formula; space group; case; theory; remark; result
KY2MnO5; Immm; -; r2SCAN+U; -; net magnetic moment μ 0.00 μ_B/atom
NiH6I2; C2/m, #12; -; HSE06; -; calculated band gap Eg 2.37 eV
mullite-type YMn2O5; -; -; r2SCAN+U; -; net magnetic moment μ 0.00 μ_B/atom
Ta2Nb2VN5 (tantalum niobium vanadium nitride); P-6m2, #187; -; r2SCAN; -; atomic volume 10.4 Å³ per atom
Li4Pt3Si; R32; -; HSE06 + spin-orbit coupling; -; "a-axis Seebeck coefficient αa (undoped, T = 300 K) 1 μV/K; a-axis Seebeck coefficient αa (undoped, T = 600 K) 4 μV/K; a-axis Seebeck coefficient αa (undoped, T = 900 K) 5 μV/K; Sc (undoped, 300 K) 0 μV/K; Sc (undoped, 600 K) 2 μV/K; Sc (undoped, 900 K) 5 μV/K"
DyMnO3; Pnma; -; r2SCAN+U; -; "maximum phonon frequency 668 cm^-1; zone-center wavenumber νLO of the highest longitudinal mode 668 cm^-1; average phonon frequency 336 cm^-1; Debye temperature from the first moment of the phonon density of states 645 K; maximum phonon gap 0 cm^-1; energy of zero-point lattice vibrations 62.5 meV/atom"
KLiMgTe2 (potassium lithium magnesium telluride); P3m1, #156; -; r2SCAN; -; incompressibility 24 GPa
Ba2RhCu3Sb4 (barium rhodium copper antimonide); P-4m2, #115; -; r2SCAN; -; "minimum Cu–Sb interatomic distance 2.68 Å; minimum Rh–Sb interatomic distance 2.68 Å; minimum Ba–Rh interatomic distance 3.49 Å"
BaHfSe3 (barium hafnium selenide); P63/mmc, #194; -; r2SCAN+rVV10; -; "average net Bader charge per Ba atom 1.55 e; average net Bader charge per Hf atom 2.03 e; average net Bader charge per Se atom -1.19 e"
LuPaO4 (lutetium protactinium oxide); P4/mmm, #123; -; HSE06; -; net magnetic moment μ 0.00 μ_B/atom
Co-Ir compound CoIr2; Immm, #71; -; r2SCAN + spin-orbit coupling; -; total spin magnetisation (μ₀M_spin) 0.48 T
C3H10HgI3N; P21/c, #14; -; r2SCAN+rVV10; -; electron effective mass 0.57 m0
BaAgGa3; I4mm; +2.25% shear strain between [001] and [100]; TM; -; "density of electronic states g(E) within roughly 0.2 eV on either side of the Fermi level 0.422 states/eV per atom; ΔE vs. the undeformed cell 1.387 meV/atom; τ 1.068 GPa"
La-Pt-Zn compound La2Pt4Zn5; Fmmm, #69; -; r2SCAN; -; calculated band gap including spin-orbit coupling 0.00 eV
LiLa2HO3; Immm; electrons; HSE06 + spin-orbit coupling; -; "thermoelectric power at 600 K and a carrier density of 1e+18 cm⁻³ -589 μV/K; thermoelectric power at 600 K and a carrier density of 1e+19 cm⁻³ -391 μV/K; thermoelectric power at 600 K and a carrier density of 1e+20 cm⁻³ -200 μV/K; thermoelectric power at 600 K and a carrier density of 1e+21 cm⁻³ -47 μV/K"
Cu2HgSnSTe3; Cm, #8; -; BEEF-vdW; doubtful: it includes the strain energy of another functional's geometry; heat of formation -0.14 eV per atom
Cu2O(PO4); Pnnm, #58; -; HSE06; -; calculated band gap Eg 1.57 eV
Sr2Sc2O5 (strontium scandium oxide); C2/m, #12; at a pressure of 2.5 GPa; r2SCAN; -; "lattice parameter a 11.45 Å; unit-cell edge length b 4.045 Å; unit-cell edge length c 6.483 Å; crystallographic density Dx 4.636 g cm⁻³; mean nearest-neighbor separation 2.157 Å; shortest center-to-vertex distance in the Sr coordination polyhedron 2.440 Å"
Cr-Co-Ir compound Cr2Co3Ir3; Fmmm, #69; -; r2SCAN; doubtful; "lattice parameter a 7.221 Å; unit-cell edge length b 7.492 Å; unit-cell edge length c 7.556 Å; crystallographic density Dx 13.93 g cm⁻³; mean nearest-neighbor separation 2.601 Å"
MgFe2P2 (magnesium iron phosphide); I4/mmm, #139; -; r2SCAN; -; "bare conduction-electron plasma energy Ep 1.87 eV; lowest bulk plasmon energy 20.22 eV; solar-weighted absorptance of an optically thick sample 53 %; VLT (10 nm film) 30 %; absorptive part ε2 of the interband dielectric function averaged from 800 to 2500 nm 25"
RbCu2HfCl8 (rubidium copper hafnium chloride); P-1, #2; -; r2SCAN+rVV10; -; "energy above the hull (EAH) 40 meV/atom; cohesive energy of the solid 3.80 eV per atom; crystallographic density Dx 3.55 g cm⁻³; formation enthalpy with spin-orbit coupling -1.608 eV per atom"
HfTiZn6; P4/mmm; -; r2SCAN; -; "C11 139 GPa; C12 91.2 GPa; C13 103 GPa; C33 125 GPa; C44 82.9 GPa; C66 81.7 GPa"
Ti-Au compound TiAu3; Pmmn, #59; -; PBEsol; -; "crystallographic density Dx 16.09 g cm⁻³; E_compound − E_competing phases 11 meV/atom; N(EF) 0.65 per eV per atom"
As2OSe2; P-1, #2; -; r2SCAN+rVV10; -; net magnetic moment μ 0.00 μ_B/atom